When Li₂PdGe₂ (space group I4₁/amd) is calculated with r²SCAN, the unit cell volume (Z = 4) is 316.6 Å³ and the volume per atom is 15.83 Å³.
We ran GGA-PBEsol on TlHBr₂ (space group I4/mcm) and found that its unit cell volume is 427.4 Å³ and its number of formula units Z is 4.
When cubic strontium fluoride is calculated with B3LYP, the unit cell volume is 200.5 Å³ and the number of formula units Z is 4.
When Cs2VI3F (space group Immm) is calculated with HSE, the unit cell volume is 526.2 Å³, the number of formula units Z is 2 and the volume per atom is 37.59 Å³.